Computed values

r2SCAN meta-GGA gives silver tetrafluoroaurate (AgAuF4) (Fddd) a C_V at 50 K of 46.8 J/(mol K), a C_V at 100 K of 81.6 J/(mol K), a C_V at 200 K of 115.2 J/(mol K), a C_V at 298 K of 130.2 J/(mol K), a C_V at 600 K of 144.0 J/(mol K) and a C_V at 1000 K of 147.6 J/(mol K).
PBEsol+DMFT predicts that MoPt6Ti (P4/mmm) has an electronic specific heat coefficient C_el/T of 33.704 mJ/(mol K²).
r2SCAN meta-GGA gives Mn3FeIr4 (Pmmm) a hull distance of 30 meV/atom, a cohesive energy E_c of 5.73 eV/atom, an electronic DOS g(E_F) of 0.66 per eV per atom, a γ_bare of 12.40 mJ/(mol K²), a density of 15.2 g/cm3 and a SOC-corrected formation energy of -0.375 eV/atom.
PBEsol+DMFT predicts that Rh2SiSn3 (Fmm2) has an electronic specific heat coefficient C_el/T of 5.844 mJ/(mol K²).